Computed values

cerium titanium oxide (CeTi$_{2}$O$_{6}$) in C2/c, no. 15
functional: r2SCAN + spin-orbit coupling
900 K thermoelectric power (TEP) without doping: 1021 μV K⁻¹

niobium cobalt gallium antimonide (Nb$_{2}$Co$_{2}$GaSb) in I$\bar{4}$2d, no. 122
functional: r2SCAN + spin-orbit coupling
remark: The undoped crystal's own electrons and holes change the coefficient by 10 μV/K or more up to 10¹⁹ per cm³ at 900 K, and the second set's often at heavier doping and lower temperature too. Those values hang on the gap, and on giving electrons and holes the same relaxation time. HSE06 gives these bands a gap of 1.22 eV
600 K thermoelectric power (TEP) without doping: 20 μV K⁻¹
900 K thermoelectric power (TEP) without doping: -73 μV K⁻¹

Sr$_{2}$Sb$_{2}$O$_{2}$Te$_{3}$ in C2/m, no. 12
functional: r2SCAN + spin-orbit coupling
remark: The undoped crystal's own electrons and holes change the coefficient by 10 μV/K or more up to 10¹⁹ per cm³ at 600 K and up to 10¹⁹ at 900 K, and the second set's often at heavier doping and lower temperature too. Those values hang on the gap, and on giving electrons and holes the same relaxation time. r2SCAN usually makes a gap too narrow. HSE06 gives these bands a gap of 0.53 eV
600 K undoped thermopower along the axis of second-highest σ: 49 μV K⁻¹

barium zinc bismuth antimonide (Ba$_{2}$ZnBiSb) in Cmc2$_{1}$, no. 36
functional: r2SCAN + spin-orbit coupling
remark: The undoped crystal's own electrons and holes change the coefficient by 10 μV/K or more up to 10¹⁸ per cm³ at 300 K, up to 10¹⁹ at 600 K and up to 10¹⁹ at 900 K, and the second set's often at heavier doping and lower temperature too. Those values, of which some even have their sign reversed, hang on the gap, and on giving electrons and holes the same relaxation time. r2SCAN usually makes a gap too narrow. HSE06 gives these bands a gap of 0.25 eV
undoped c-axis Seebeck coefficient at room temperature: -241 μV K⁻¹
undoped c-axis Seebeck coefficient at 600 K: -132 μV K⁻¹
undoped c-axis Seebeck coefficient at 900 K: -63 μV K⁻¹

lanthanum phosphide (LaP$_{2}$) in Cc, no. 9
functional: r2SCAN + spin-orbit coupling
remark: The undoped crystal's own electrons and holes change the coefficient by 10 μV/K or more up to 10¹⁸ per cm³ at 600 K and up to 10¹⁹ at 900 K, and the second set's often at heavier doping and lower temperature too. Those values, of which some even have their sign reversed, hang on the gap, and on giving electrons and holes the same relaxation time. r2SCAN usually makes a gap too narrow. HSE06 gives these bands a gap of 1.02 eV
Seebeck coefficient along the most conductive principal axis at 600 K without doping: -376 μV K⁻¹
Seebeck coefficient along the most conductive principal axis at 900 K without doping: -368 μV K⁻¹
600 K undoped thermopower along the axis of second-highest σ: -428 μV K⁻¹
900 K undoped thermopower along the axis of second-highest σ: -373 μV K⁻¹
intrinsic S at T = 600 K along the principal axis with the smallest σ: -274 μV K⁻¹
intrinsic S at T = 900 K along the principal axis with the smallest σ: -327 μV K⁻¹

lithium silicide (Li$_{2}$Si) in R$\bar{3}$m, no. 166
functional: r2SCAN + spin-orbit coupling
remark: The undoped crystal's own electrons and holes change the coefficient by 10 μV/K or more up to 10²¹ per cm³ at 300 K, up to 10²¹ at 600 K and up to 10²¹ at 900 K, and the second set's often at heavier doping and lower temperature too. Those values, of which some even have their sign reversed, hang on the overlap, and on giving electrons and holes the same relaxation time. r2SCAN can close a real gap. HSE06 gives these bands no gap
300 K thermoelectric power (TEP) without doping: -3 μV K⁻¹
600 K thermoelectric power (TEP) without doping: -5 μV K⁻¹
900 K thermoelectric power (TEP) without doping: -8 μV K⁻¹

BeMgSi$_{2}$As$_{4}$ in I$\bar{4}$, no. 82
functional: HSE06 + spin-orbit coupling
900 K thermoelectric power (TEP) without doping: -232 μV K⁻¹

AuAg$_{2}$AsS$_{4}$ in I$\bar{4}$, no. 82
functional: r2SCAN + spin-orbit coupling
remark: The undoped crystal's own electrons and holes change the coefficient by 10 μV/K or more up to 10¹⁸ per cm³ at 300 K, up to 10¹⁹ at 600 K and up to 10²⁰ at 900 K, and the second set's often at heavier doping and lower temperature too. Those values, of which some even have their sign reversed, hang on the gap, and on giving electrons and holes the same relaxation time. r2SCAN usually makes a gap too narrow. HSE06 gives these bands a gap of 0.83 eV
intrinsic Seebeck coefficient along the a axis at room temperature: -248 μV K⁻¹
intrinsic Seebeck coefficient along the a axis at 600 K: -117 μV K⁻¹
intrinsic Seebeck coefficient along the a axis at 900 K: -83 μV K⁻¹
undoped c-axis Seebeck coefficient at room temperature: -243 μV K⁻¹
undoped c-axis Seebeck coefficient at 600 K: -122 μV K⁻¹
undoped c-axis Seebeck coefficient at 900 K: -94 μV K⁻¹

ZrCu$_{2}$TeS$_{2}$ in C2/m, no. 12
functional: r2SCAN + spin-orbit coupling
remark: The undoped crystal's own electrons and holes change the coefficient by 10 μV/K or more up to 10¹⁹ per cm³ at 600 K and up to 10¹⁹ at 900 K, and the second set's often at heavier doping and lower temperature too. Those values hang on the gap, and on giving electrons and holes the same relaxation time. r2SCAN usually makes a gap too narrow. HSE06 gives these bands a gap of 0.65 eV
Seebeck coefficient along the most conductive principal axis at room temperature without doping: 275 μV K⁻¹
Seebeck coefficient along the most conductive principal axis at 600 K without doping: 166 μV K⁻¹
Seebeck coefficient along the most conductive principal axis at 900 K without doping: 125 μV K⁻¹
300 K undoped thermopower along the axis of second-highest σ: 355 μV K⁻¹
600 K undoped thermopower along the axis of second-highest σ: 236 μV K⁻¹
900 K undoped thermopower along the axis of second-highest σ: 201 μV K⁻¹

In2GeSe in I-42d
functional: HSE06 + spin-orbit coupling
300 K thermoelectric power (TEP) without doping: -615 μV K⁻¹
600 K thermoelectric power (TEP) without doping: -281 μV K⁻¹
900 K thermoelectric power (TEP) without doping: -179 μV K⁻¹

ordered Ba$_{0.5}$Ca$_{0.5}$As in P$\bar{6}$m2, no. 187
functional: HSE06 + spin-orbit coupling
intrinsic Seebeck coefficient along the a axis at room temperature: 68 μV K⁻¹
intrinsic Seebeck coefficient along the a axis at 600 K: 64 μV K⁻¹
intrinsic Seebeck coefficient along the a axis at 900 K: 64 μV K⁻¹
undoped c-axis Seebeck coefficient at room temperature: -628 μV K⁻¹
undoped c-axis Seebeck coefficient at 600 K: -385 μV K⁻¹
undoped c-axis Seebeck coefficient at 900 K: -308 μV K⁻¹

calcium zinc arsenide (CaZnAs) in C2/m, no. 12
functional: HSE06 + spin-orbit coupling
600 K thermoelectric power (TEP) without doping: -64 μV K⁻¹
900 K thermoelectric power (TEP) without doping: -17 μV K⁻¹

SnAg$_{2}$Te$_{2}$S in Cmc2$_{1}$, no. 36
functional: r2SCAN + spin-orbit coupling
remark: The undoped crystal's own electrons and holes change the coefficient by 10 μV/K or more up to 10¹⁹ per cm³ at 300 K, up to 10²⁰ at 600 K and up to 10²⁰ at 900 K, and the second set's often at heavier doping and lower temperature too. Those values, of which some even have their sign reversed, hang on the gap, and on giving electrons and holes the same relaxation time. r2SCAN usually makes a gap too narrow. HSE06 gives these bands a gap of 0.52 eV
300 K thermoelectric power (TEP) without doping: -196 μV K⁻¹
600 K thermoelectric power (TEP) without doping: -113 μV K⁻¹
900 K thermoelectric power (TEP) without doping: -87 μV K⁻¹

As$_{2}$SeS$_{2}$ in P2$_{1}$/c, no. 14
functional: r2SCAN + spin-orbit coupling
remark: The undoped crystal's own electrons and holes change the coefficient by 10 μV/K or more up to 10¹⁸ per cm³ at 900 K, and the second set's often at heavier doping and lower temperature too. Those values hang on the gap, and on giving electrons and holes the same relaxation time. r2SCAN usually makes a gap too narrow. HSE06 gives these bands a gap of 1.80 eV
600 K thermoelectric power (TEP) without doping: -321 μV K⁻¹
900 K thermoelectric power (TEP) without doping: -291 μV K⁻¹

sodium uranium oxide (Na$_{2}$UO$_{4}$) in Pbam, no. 55
functional: r2SCAN + spin-orbit coupling
intrinsic Seebeck coefficient along the a axis at 900 K: 934 μV K⁻¹
intrinsic Seebeck coefficient along the b axis at 900 K: 1090 μV K⁻¹
undoped c-axis Seebeck coefficient at 900 K: 306 μV K⁻¹

bismuth tin sulfide (Bi$_{4}$SnS$_{7}$) in P$\bar{3}$m1, no. 164
functional: r2SCAN + spin-orbit coupling
remark: The undoped crystal's own electrons and holes change the coefficient by 10 μV/K or more up to 10¹⁸ per cm³ at 300 K, up to 10²⁰ at 600 K and up to 10²⁰ at 900 K, and the second set's often at heavier doping and lower temperature too. Those values, of which some even have their sign reversed, hang on the gap, and on giving electrons and holes the same relaxation time. r2SCAN usually makes a gap too narrow. HSE06 gives these bands a gap of 0.50 eV
300 K thermoelectric power (TEP) without doping: -253 μV K⁻¹
600 K thermoelectric power (TEP) without doping: -140 μV K⁻¹
900 K thermoelectric power (TEP) without doping: -112 μV K⁻¹

BaAg2SiSe4 in I-42m
functional: r2SCAN + spin-orbit coupling
remark: The undoped crystal's own electrons and holes change the coefficient by 10 μV/K or more up to 10¹⁸ per cm³ at 900 K, and the second set's often at heavier doping and lower temperature too. Those values hang on the gap, and on giving electrons and holes the same relaxation time. r2SCAN usually makes a gap too narrow. HSE06 gives these bands a gap of 1.21 eV
intrinsic Seebeck coefficient along the a axis at 600 K: -259 μV K⁻¹
intrinsic Seebeck coefficient along the a axis at 900 K: -189 μV K⁻¹
undoped c-axis Seebeck coefficient at 600 K: -269 μV K⁻¹
undoped c-axis Seebeck coefficient at 900 K: -187 μV K⁻¹

SiTe in Cmc2$_{1}$, no. 36
functional: r2SCAN + spin-orbit coupling
remark: The undoped crystal's own electrons and holes change the coefficient by 10 μV/K or more up to 10¹⁸ per cm³ at 600 K and up to 10¹⁹ at 900 K, and the second set's often at heavier doping and lower temperature too. Those values, of which some even have their sign reversed, hang on the gap, and on giving electrons and holes the same relaxation time. r2SCAN usually makes a gap too narrow. HSE06 gives these bands a gap of 0.91 eV
undoped c-axis Seebeck coefficient at room temperature: -236 μV K⁻¹
undoped c-axis Seebeck coefficient at 600 K: -160 μV K⁻¹
undoped c-axis Seebeck coefficient at 900 K: -120 μV K⁻¹

tetradymite Bi$_{2}$Te$_{2}$S
functional: r2SCAN + spin-orbit coupling
remark: The undoped crystal's own electrons and holes change the coefficient by 10 μV/K or more up to 10¹⁸ per cm³ at 300 K, up to 10¹⁹ at 600 K and up to 10²⁰ at 900 K, and the second set's often at heavier doping and lower temperature too. Those values, of which some even have their sign reversed, hang on the gap, and on giving electrons and holes the same relaxation time. r2SCAN usually makes a gap too narrow. HSE06 gives these bands a gap of 0.18 eV
intrinsic Seebeck coefficient along the a axis at room temperature: -176 μV K⁻¹
undoped c-axis Seebeck coefficient at room temperature: 168 μV K⁻¹
undoped c-axis Seebeck coefficient at 600 K: 217 μV K⁻¹
undoped c-axis Seebeck coefficient at 900 K: 239 μV K⁻¹

SnSb2Te4 in R-3m
functional: r2SCAN + spin-orbit coupling
remark: The undoped crystal's own electrons and holes change the coefficient by 10 μV/K or more up to 10¹⁸ per cm³ at 300 K, up to 10¹⁹ at 600 K and up to 10²⁰ at 900 K, and the second set's often at heavier doping and lower temperature too. Those values hang on the gap, and on giving electrons and holes the same relaxation time. r2SCAN usually makes a gap too narrow. HSE06 gives these bands a gap of 0.12 eV
600 K thermoelectric power (TEP) without doping: 106 μV K⁻¹
900 K thermoelectric power (TEP) without doping: 86 μV K⁻¹

strontium calcium bismuth selenide (Sr$_{2}$Ca$_{2}$Bi$_{2}$Se) in I4/mmm, no. 139
functional: r2SCAN + spin-orbit coupling
remark: The undoped crystal's own electrons and holes change the coefficient by 10 μV/K or more up to 10¹⁸ per cm³ at 900 K, and the second set's often at heavier doping and lower temperature too. Those values hang on the gap, and on giving electrons and holes the same relaxation time. r2SCAN usually makes a gap too narrow. HSE06 gives these bands a gap of 0.48 eV
intrinsic Seebeck coefficient along the a axis at room temperature: -590 μV K⁻¹
intrinsic Seebeck coefficient along the a axis at 600 K: -267 μV K⁻¹
intrinsic Seebeck coefficient along the a axis at 900 K: -144 μV K⁻¹
undoped c-axis Seebeck coefficient at 900 K: 242 μV K⁻¹

BaAu2SiS4 in I222
functional: r2SCAN + spin-orbit coupling
600 K thermoelectric power (TEP) without doping: -190 μV K⁻¹
900 K thermoelectric power (TEP) without doping: -137 μV K⁻¹

CdZn4Te5 in P3m1
functional: HSE06 + spin-orbit coupling
900 K thermoelectric power (TEP) without doping: -539 μV K⁻¹

CaSrTeSe in R3m, no. 160
functional: r2SCAN + spin-orbit coupling
intrinsic Seebeck coefficient along the a axis at 900 K: -271 μV K⁻¹
undoped c-axis Seebeck coefficient at 900 K: -652 μV K⁻¹

barium lanthanum silver sulfide (Ba$_{2}$LaAg$_{5}$S$_{6}$) in C2/m, no. 12
functional: r2SCAN + spin-orbit coupling
Seebeck coefficient along the most conductive principal axis at 900 K without doping: -528 μV K⁻¹
900 K undoped thermopower along the axis of second-highest σ: -702 μV K⁻¹

GeP$_{7}$ in P2$_{1}$/c, no. 14
functional: r2SCAN + spin-orbit coupling
remark: The undoped crystal's own electrons and holes change the coefficient by 10 μV/K or more up to 10¹⁹ per cm³ at 900 K, and the second set's often at heavier doping and lower temperature too. Those values hang on the gap, and on giving electrons and holes the same relaxation time. r2SCAN usually makes a gap too narrow. HSE06 gives these bands a gap of 1.12 eV
Seebeck coefficient along the most conductive principal axis at 600 K without doping: 309 μV K⁻¹
Seebeck coefficient along the most conductive principal axis at 900 K without doping: 296 μV K⁻¹
600 K undoped thermopower along the axis of second-highest σ: 15 μV K⁻¹
900 K undoped thermopower along the axis of second-highest σ: -45 μV K⁻¹
intrinsic S at T = 600 K along the principal axis with the smallest σ: -245 μV K⁻¹
intrinsic S at T = 900 K along the principal axis with the smallest σ: -154 μV K⁻¹

Al$_{2}$Cu$_{2}$TeSe$_{3}$ in C2, no. 5
functional: r2SCAN + spin-orbit coupling
900 K thermoelectric power (TEP) without doping: -556 μV K⁻¹

copper aluminum tin sulfide (CuAlSnS$_{4}$) in Imma, no. 74
functional: r2SCAN + spin-orbit coupling
remark: The undoped crystal's own electrons and holes change the coefficient by 10 μV/K or more up to 10¹⁸ per cm³ at 600 K and up to 10¹⁹ at 900 K, and the second set's often at heavier doping and lower temperature too. Those values, of which some even have their sign reversed, hang on the gap, and on giving electrons and holes the same relaxation time. r2SCAN usually makes a gap too narrow. HSE06 gives these bands a gap of 1.46 eV
intrinsic Seebeck coefficient along the a axis at 600 K: -150 μV K⁻¹
intrinsic Seebeck coefficient along the a axis at 900 K: -178 μV K⁻¹
intrinsic Seebeck coefficient along the b axis at 600 K: -213 μV K⁻¹
intrinsic Seebeck coefficient along the b axis at 900 K: -203 μV K⁻¹
undoped c-axis Seebeck coefficient at 600 K: -189 μV K⁻¹
undoped c-axis Seebeck coefficient at 900 K: -196 μV K⁻¹

Ag$_{2}$SrGeSe$_{4}$ in I222, no. 23
functional: HSE06 + spin-orbit coupling
600 K thermoelectric power (TEP) without doping: -60 μV K⁻¹
900 K thermoelectric power (TEP) without doping: -31 μV K⁻¹

Au2TeS in Cm
functional: HSE06 + spin-orbit coupling
intrinsic S at room temperature along the principal axis with the smallest σ: 103 μV K⁻¹
intrinsic S at T = 600 K along the principal axis with the smallest σ: 97 μV K⁻¹
intrinsic S at T = 900 K along the principal axis with the smallest σ: 67 μV K⁻¹

scandium platinum silicide (Sc$_{2}$Pt$_{3}$Si$_{2}$) in Pbam, no. 55
functional: HSE06 + spin-orbit coupling
intrinsic Seebeck coefficient along the a axis at room temperature: 2 μV K⁻¹
intrinsic Seebeck coefficient along the a axis at 600 K: -12 μV K⁻¹
intrinsic Seebeck coefficient along the a axis at 900 K: -31 μV K⁻¹
intrinsic Seebeck coefficient along the b axis at room temperature: 34 μV K⁻¹
intrinsic Seebeck coefficient along the b axis at 600 K: 55 μV K⁻¹
intrinsic Seebeck coefficient along the b axis at 900 K: 65 μV K⁻¹

calcium ruthenium phosphide (CaRu$_{2}$P$_{2}$) in I4/mmm, no. 139
functional: HSE06 + spin-orbit coupling
intrinsic Seebeck coefficient along the a axis at room temperature: -1 μV K⁻¹
intrinsic Seebeck coefficient along the a axis at 600 K: -2 μV K⁻¹
intrinsic Seebeck coefficient along the a axis at 900 K: -3 μV K⁻¹
undoped c-axis Seebeck coefficient at room temperature: -1 μV K⁻¹
undoped c-axis Seebeck coefficient at 600 K: -1 μV K⁻¹
undoped c-axis Seebeck coefficient at 900 K: -2 μV K⁻¹